Simulation summary

[mBEEF] KAcFeH6 [P3m1, no. 156] (remark: doubtful: it relaxed to a cell whose proportions differ from the given one's by over 8%): energy of formation = -0.38 eV per atom